Simulation summary

r2SCAN+U+rVV10 gives trigonal ordered Rb1.5Na0.5CoCl4 (P-3m1, trigonal) an electric field gradient Vzz at Na of -0.31 ×10²¹ V/m², an EFG asymmetry parameter η at the Na site of 0.00, a Na quadrupolar coupling constant CQ (absolute value) of 0.767 MHz, a maximum sodium nuclear quadrupole resonance (NQR) frequency of 0.384 MHz, an electric field gradient Vzz at Co of 0.85 ×10²¹ V/m² and an EFG asymmetry parameter η at the Co site of 0.01.
HSE gives Mg2SnGeSb4 (I-4) a computed bandgap of 0.94 eV.
r²SCAN gives Ba2Pd6PtSb (C2/m) an abs. cross section per particle volume (small sphere in water, 400–700 nm) of 17 μm²/μm³ and an abs. cross section per particle volume (small sphere in water, 700–1350 nm) of 6.1 μm²/μm³.
r²SCAN predicts that MgPdBi (F-43m) has a nearest-neighbour Mg–Pd distance of 2.80 angstrom and a nearest-neighbour Pd–Bi distance of 2.80 angstrom.
r²SCAN predicts that BaMgZnSi2 (I-4m2) has an electric field gradient Vzz at Si of -4.13 ×10²¹ V/m² and an EFG asymmetry parameter η at the Si site of 0.41.
r2SCAN+rVV10 gives monoclinic Rb2N2Te (C2/c, monoclinic) an electron effective mass of 1.60 m_0.
r²SCAN predicts that the tetragonal Co2GdGe2 (103) surface (I4/mmm, tetragonal) has a surface formation energy of 1.26 J m⁻².
HSE06 + SOC predicts that rhombohedral SbAsTeSe2 (R3m, rhombohedral) has an intrinsic S at 300 K of -207 μV/K and an intrinsic S at 600 K of -66 μV/K.